calcium hafnium sulfide (CaHfS3) [Pnma] by DFT (r2SCAN) => net magnetisation 0.00 μB per formula unit